Calculated properties

formula	symmetry	method	result
L12 Fe3Ni	Pm-3m	DFT (PBE)	total spin moment 5.95 μB/formula unit
RhTe3	Pnnm	r2SCAN meta-GGA	total magnetic moment 0.00 μB/formula unit